{"compound": "Na3LuF6", "space_group": "R3", "method": "DFT-r2SCAN", "strain ε of the best symmetry-retaining coincidence lattice with GaN(0001) [%]": 3.4, "MCIA on GaN(0001) (mismatch ≤ 2%) [Å²]": 114, "misfit strain for the best simple symmetry-preserving match to GaN(0001) [%]": 3.4, "misfit strain for the best simple lattice match to GaN(0001) [%]": 3.4}